First-principles data

Mn4PtAu [P4/mmm] by r²SCAN -> density 11.12 g/cm³, energy above competing phases 19 meV/atom, cohesive energy 4.11 eV/atom, states at Fermi level 0.57 per eV per atom
LiMg2Si [Fm-3m] by GGA-PBE -> density 1.92 g/cm³, energy above competing phases 145 meV/atom, cohesive energy 2.33 eV/atom, states at Fermi level 0.50 per eV per atom
Mg3Pd [Fm-3m] by r²SCAN -> density 4.14 g/cm³, energy above competing phases 59 meV/atom, cohesive energy 2.67 eV/atom, states at Fermi level 0.32 per eV per atom
BeF2 [P3_121] by GGA-PBE -> density 1.72 g/cm³, energy above competing phases -1921 meV/atom, cohesive energy 5.27 eV/atom [expt.: BeF2 (amorphous): density = 1.986 g/cm³ (298 K); BeF2 (β-cristobalite, Fd-3m): cohesive energy = 359.4 kcal/mol]
3C-SiC [F-43m], (110) biaxial strain, ε = +3% by GGA-PBEsol -> density 3.061 g/cm³, mean distance to the nearest neighbour 1.903 Å, shortest distance from C to its first shell of neighbours 1.903 Å, longest distance from C to its first shell of neighbours 1.935 Å, strain normal to the (110) plane -0.775 % [expt.: unstrained SiC (β (3C), F-43m): density = 3.21 g/cm³ (293 K)]
TlMgVO4 [P31c] by r²SCAN -> density 4.72 g/cm³, energy above competing phases 28 meV/atom, cohesive energy 5.20 eV/atom
Heusler Co2MnSn by r²SCAN -> density 9.19 g/cm³, cohesive energy 4.12 eV/atom, states at Fermi level 0.38 per eV per atom
FeAu(CN)3 [Cm] by r²SCAN -> density 3.48 g/cm³, energy above competing phases 391 meV/atom, cohesive energy 5.31 eV/atom
KYI3 [P6_322] by r²SCAN+rVV10 -> density 3.86 g/cm³, energy above competing phases 83 meV/atom, cohesive energy 3.41 eV/atom, states at Fermi level 0.35 per eV per atom
ScTi6Cl14 [P1] by r²SCAN+U+rVV10 -> density 2.88 g/cm³, energy above competing phases 21 meV/atom
CaMn2OsO6 [P1] by r²SCAN -> density 6.28 g/cm³, cohesive energy 5.36 eV/atom
W2C [Pbcn] by r²SCAN -> density 16.89 g/cm³, energy above competing phases 110 meV/atom, cohesive energy 7.86 eV/atom, states at Fermi level 0.45 per eV per atom [expt.: W2C (hexagonal): cohesive energy = 8.44 eV per atom (atomization energy from thermochemical data at 298 K); W2C (phase not stated): density = 17.15 g/cm³ (given as specific gravity)]
ScTiBN [Cmcm] by r²SCAN -> density 4.42 g/cm³, energy above competing phases 19 meV/atom, cohesive energy 6.44 eV/atom, states at Fermi level 0.29 per eV per atom
ScSeI [Pmmn] by r²SCAN+D4 -> density 4.42 g/cm³, energy above competing phases -4 meV/atom
LiHfSn [P6_3/mmc] by r²SCAN -> density 8.89 g/cm³, energy above competing phases 42 meV/atom, cohesive energy 4.13 eV/atom, states at Fermi level 0.27 per eV per atom
UHfTa2C4 [P6_3/mmc] by r²SCAN -> density 13.66 g/cm³, energy above competing phases 235 meV/atom, cohesive energy 7.81 eV/atom, states at Fermi level 0.45 per eV per atom
CsAsO3 [Pma2] by r²SCAN -> density 4.06 g/cm³, energy above competing phases 46 meV/atom, cohesive energy 4.04 eV/atom
NbMo2Ga [P4_2/mmc] by r²SCAN -> density 9.36 g/cm³, energy above competing phases 34 meV/atom, cohesive energy 5.35 eV/atom, states at Fermi level 0.50 per eV per atom
NaScO2 [Fddd] by r²SCAN -> density 3.65 g/cm³, energy above competing phases 27 meV/atom, cohesive energy 5.78 eV/atom
TlAlSe2 [I4/mcm] by r²SCAN+rVV10 -> density 6.25 g/cm³, cohesive energy 3.75 eV/atom
W2Mn2FeB5 [Cmcm] by r²SCAN -> density 10.46 g/cm³, cohesive energy 6.16 eV/atom, states at Fermi level 0.427 per eV per atom
Ba3AsN [P6_3/mmc] by r²SCAN+rVV10 -> density 5.58 g/cm³, energy above competing phases -62 meV/atom, cohesive energy 3.98 eV/atom
Cu2ZnCl4 [Pmn21] by r²SCAN -> density 3.65 g/cm³, energy above competing phases 28 meV/atom, cohesive energy 2.97 eV/atom
Li3BiBrCl5 [P1] by GGA-PBEsol -> density 3.51 g/cm³
MoBrCl3 [P-1] by r²SCAN+U+rVV10 -> density 3.64 g/cm³, energy above competing phases 125 meV/atom
CdVO3 [Pnma] by GGA-PBE -> density 5.02 g/cm³, energy above competing phases 54 meV/atom, cohesive energy 4.97 eV/atom
Cs2MgMn4Sb4 [Amm2] by r²SCAN -> density 4.82 g/cm³, energy above competing phases 18 meV/atom, cohesive energy 2.80 eV/atom, states at Fermi level 0.03 per eV per atom
NiTiN2 [R-3m] by r²SCAN+rVV10 -> density 6.08 g/cm³, cohesive energy 5.81 eV/atom
perovskite KVF3 by GGA-PBEsol (remark: not the ground state) -> density 3.498 g/cm³, mean distance to the nearest neighbour 2.229 Å, lattice constant a 4.117 Å, mean distance from the V site to its 6 nearest neighbours 2.059 Å [expt.: a = 4.131 Å (cubic perovskite)]
CsNa2NiO3 [Pmmn] by r²SCAN -> density 4.00 g/cm³, energy above competing phases 37 meV/atom, cohesive energy 3.62 eV/atom
Ca2Pt3Si [R-3m] by r²SCAN -> density 10.72 g/cm³, cohesive energy 5.38 eV/atom, states at Fermi level 0.44 per eV per atom
NaMn2F6 [Pc] by r²SCAN+U -> density 3.47 g/cm³, energy above competing phases 34 meV/atom, states at Fermi level 0.13 per eV per atom